First-principles data

Pd4AuSe8 [F-43m] by r2SCAN -> elastic constant (C11) 69.4 GPa, elastic constant (C12) 53.6 GPa, elastic constant (C44) 24.4 GPa
CaAgSb [Pnma, orthorhombic] by r2SCAN -> elastic constant (C11) 96.9 GPa, elastic constant (C12) 27.1 GPa, elastic constant (C13) 29.0 GPa, elastic constant (C22) 101 GPa, elastic constant (C23) 53.0 GPa, elastic constant (C33) 92.3 GPa
TiF<sub>4</sub> [P-1, triclinic] by r2SCAN+rVV10 -> elastic constant (C44) 9.3 GPa, elastic constant (C55) 21.0 GPa, elastic constant (C66) 6.5 GPa, elastic constant (C14) -4.9 GPa, elastic constant (C15) -0.7 GPa, elastic constant (C16) 0.1 GPa
AgHgI<sub>2</sub> [P-1, triclinic] by r2SCAN+rVV10 -> elastic constant (C45) 1.0 GPa, elastic constant (C46) -0.7 GPa, elastic constant (C56) -4.0 GPa